Compound & Space group & Theory & Result \\
\hline
Cs2SCl6 & Fm-3m & r2SCAN+rVV10 & unit cell volume (36 atoms) 1037 Å³ \\
Pd4Ag & Immm & EAM (force field) & unit cell volume 151.1 Å³; number of atoms in the cell 10; volume per atom 15.11 Å³ \\